Task: estimate the r2SCAN+rVV10 result for Bi₄Y₅As [I4/mmm].
Answer: formation energy per atom -1.2 eV atom⁻¹

Q: What does optB86b-vdW give for GeSb₄S₄ [P-3m1]?
A: The formation energy per atom is -0.2 eV atom⁻¹.

Q: What does r2SCAN+rVV10 give for UKSe₃S [P2₁/m]?
A: The formation energy per atom is -1.2 eV atom⁻¹.

Task: estimate the DFT-r2SCAN result for ZnCoMn₂ [Pm-3m].
Answer: formation energy per atom -0.2 eV atom⁻¹

Q: What does DFT-r2SCAN give for Zr2TiSi6 [C222]?
A: The formation energy per atom is -0.5 eV atom⁻¹.

Task: estimate the rVV10 result for YLa₂Cl₃ [C2/m].
Answer: formation energy per atom -1.6 eV atom⁻¹

Task: estimate the r2SCAN+rVV10 result for Bi₂CuCs₅ [R-3m].
Answer: formation energy per atom -0.4 eV atom⁻¹

Task: estimate the r2SCAN+rVV10 result for FeMnSe₂I [P-1].
Answer: formation energy per atom -0.5 eV atom⁻¹